{"formula": "Sc2CoGaC", "sg": "P4/mmm, tetragonal", "xc": "r2SCAN", "Néel temperature [K]": 340, "mean-field critical temperature [K]": 547, "magnon bandwidth W [meV]": 336}
{"formula": "CaTiF6", "sg": "C2/m", "xc": "HSE06", "minimum interatomic distance [Å]": 1.864}